TlSc4N3 (space group P6_3/mmc) | Ziman's formula (on r²SCAN's electron-phonon coupling, with PBEsol's spin-orbit correction) | phonon-limited (1/ρ)(dρ/dT) at T = 300 K 0.430 % per K